First-principles data

According to r2SCANh, Cu2ZnSnS4 (I-4) has a unit-cell volume (Z = 2) of 317.0 Å³ and a volume per atom of 19.81 Å³. At the rev-vdW-DF2 level, Ge₂STeSe₂ (Cm, monoclinic) shows a unit cell volume of 367.3 Å³ and a number of formula units Z of 2. According to r2SCAN, NbAlSc₂O₇ (Cm, monoclinic) has a conventional cell volume of 288.2 Å³ and a number of atoms in the cell of 22. According to rVV10, Y₂ZnSiN₄ (I4̄2m, tetragonal) has a unit cell volume (16 atoms) of 233.4 Å³ and a volume per atom of 14.59 Å³. According to r2SCAN+rVV10, SnAlLiSe₄ (I4̄, tetragonal) has a cell volume V of 365.0 Å³, a number of formula units Z of 2 and a volume per atom of 26.07 Å³. At the r2SCAN+rVV10 level, CdHgAsBr (Pmma, orthorhombic) shows a conventional cell volume of 486.9 Å³ and a number of atoms in the cell of 16. According to AM05, Cd₂BaO₃ (Immm, orthorhombic) has a cell volume V of 186.6 Å³ and a number of formula units Z of 2. According to MACE-MPA-0 (machine-learned potential), L12 Ni3Ge (Pm-3m) has a unit-cell volume (Z = 1) of 45.74 Å³.